Calculated properties

We ran r²SCAN on ZrMnAs [P-62m] and found that its Zr 4d projected DOS at the Fermi level (states/eV per Zr atom) is 0.70, its Mn 3d projected DOS at the Fermi level (states/eV per Mn atom) is 0.60, its As 4s projected DOS at the Fermi level (states/eV per As atom) is 0.008 and its As 4p projected DOS at the Fermi level (states/eV per As atom) is 0.071.

We ran r²SCAN on BaMg2Ag2 [I4/mmm] and found that its Ba 5d projected DOS at the Fermi level (states/eV per Ba atom) is 0.92 and its Ag 4d projected DOS at the Fermi level (states/eV per Ag atom) is 0.031.

We ran r²SCAN on LaMgCuGe2 [I-4m2] and found that its La 5d projected DOS at the Fermi level (states/eV per La atom) is 0.89, its La 4f projected DOS at the Fermi level (states/eV per La atom) is 0.15, its Cu 3d projected DOS at the Fermi level (states/eV per Cu atom) is 0.15, its Ge 4s projected DOS at the Fermi level (states/eV per Ge atom) is 0.075 and its Ge 4p projected DOS at the Fermi level (states/eV per Ge atom) is 0.34.

When Sc3ZrBi2 [P-4m2] is calculated with r²SCAN, the Sc 3d projected DOS at the Fermi level (states/eV per Sc atom) is 1.11, the Zr 4d projected DOS at the Fermi level (states/eV per Zr atom) is 1.15, the Bi 6s projected DOS at the Fermi level (states/eV per Bi atom) is 0.005 and the Bi 6p projected DOS at the Fermi level (states/eV per Bi atom) is 0.052.